DFT results

* Ga8AuPd2 (C2/m): DFT (r2SCAN) C_abs/V of a small sphere in water (400–700 nm) 9.2 μm²/μm³, C_abs/V of a small sphere in water (700–1350 nm) 2.7 μm²/μm³
* GaIn4Ba2Ge3 (P-4m2): DFT (r2SCAN) C_abs/V of a small sphere in water (400–700 nm) 13 μm²/μm³, C_abs/V of a small sphere in water (700–1350 nm) 4.6 μm²/μm³